* ZrCr₂ [#63]: DFT (r2SCAN) density of states at the Fermi level 0.72 per eV per atom
* LaCu₂Sn₂ [#139]: DFT (r2SCAN) density of states at the Fermi level 0.30 per eV per atom
* Co₂RuGaC [#123]: DFT (r2SCAN) density of states at the Fermi level 0.33 per eV per atom
* HfRuAl [#63]: DFT (r2SCAN) density of states at the Fermi level 0.51 per eV per atom
* La₂MnScSe₆ [#14]: r²SCAN+rVV10 density of states at the Fermi level 0.034 per eV per atom
* Sr₆PdAu₂ [#58]: DFT (r2SCAN) density of states at the Fermi level 0.38 per eV per atom
* Ca₂Au₇ [#63]: DFT (r2SCAN) density of states at the Fermi level 0.30 per eV per atom
* La₂MnRh₃Ge₄ [#115]: DFT (r2SCAN) density of states at the Fermi level 0.49 per eV per atom
* MgFeGa [#129]: DFT (r2SCAN) density of states at the Fermi level 0.59 per eV per atom
* HfTi₂Ni₃PdAs₄ [#6]: DFT (r2SCAN) density of states at the Fermi level 0.17 per eV per atom
* BaCu₂Zn [#166]: DFT (r2SCAN) density of states at the Fermi level 0.60 per eV per atom
* Fe₄CoRhSi₂ [#115]: DFT (r2SCAN) density of states at the Fermi level 0.45 per eV per atom
* Mn₃Ta₂S₈ [#55]: DFT (r2SCAN) density of states at the Fermi level 0.21 per eV per atom
* CaY₅Al₃ [#193]: DFT (r2SCAN) density of states at the Fermi level 0.69 per eV per atom
* Zr₄AuInC₂ [#187]: DFT (r2SCAN) density of states at the Fermi level 0.50 per eV per atom
* MgNiPtIn [#216]: DFT (r2SCAN) density of states at the Fermi level 0.48 per eV per atom
* Ti₄TaRu [#12]: DFT (r2SCAN) density of states at the Fermi level 1.07 per eV per atom
* Ca3InP [C2/m]: r²SCAN+rVV10 density of states at the Fermi level 0.30 per eV per atom
* CaRh₂Ga₅ [#71]: DFT (r2SCAN) density of states at the Fermi level 0.37 per eV per atom
* YSn₅ [#59]: DFT (r2SCAN) density of states at the Fermi level 0.45 per eV per atom
* MgZr₂ [#166]: DFT (r2SCAN) density of states at the Fermi level 0.45 per eV per atom
* BaPd₆Au₆ [#71]: DFT (r2SCAN) density of states at the Fermi level 0.47 per eV per atom
* V₂MoRu [#123]: DFT (r2SCAN) density of states at the Fermi level 0.37 per eV per atom
* Ir₂Te₂BrCl [#25]: r²SCAN+rVV10 density of states at the Fermi level 0.049 per eV per atom